Simulation summary

Al4H6C3(BP4O16)(PO4) in P21
functional: HSE06 hybrid DFT
cell volume V: 991.4 Å³
number of atoms in the cell: 78

alpha-WB in I41/amd
functional: r2SCAN meta-GGA
volume of the conventional unit cell: 165.4 Å³
number of formula units Z: 8

Cu4Si in I4/m
functional: DFT (PBEsol)
cell volume V: 114.5 Å³
number of atoms in the cell: 10

K4AgCl5 in I4, No. 79
functional: HSE06 hybrid DFT
unit cell volume (20 atoms): 598.8 Å³

Ba2YRuO6 in Fm-3m
functional: HSE06 hybrid DFT
volume of the conventional unit cell: 576.0 Å³
number of formula units Z: 4

Pt5Pd3 in R-3m
functional: EAM (force field)
unit cell volume (hexagonal axes): 355.4 Å³
number of formula units Z: 3

HSbS2 in C2/m, No. 12
functional: DFT-LDA
unit cell volume: 308.7 Å³
number of formula units Z: 4

GeCl2F2 in P-43m, No. 215
functional: r2SCAN+D4
volume of the unit cell: 264.3 Å³
number of formula units Z: 2

orthorhombic In2W3O12
functional: HSE06 hybrid DFT
cell volume V: 1297 Å³
number of formula units Z: 4

BeCd5O6 in P3m1
functional: HSE06 hybrid DFT
cell volume (12 atoms): 180.1 Å³

fcc Cr
functional: DFT-LDA
unit cell volume: 44.37 Å³
number of atoms in the cell: 4
volume per atom: 11.09 Å³

KNp2Te6 in Immm
functional: DFT (PBEsol)
unit cell volume: 582.7 Å³
number of atoms in the cell: 18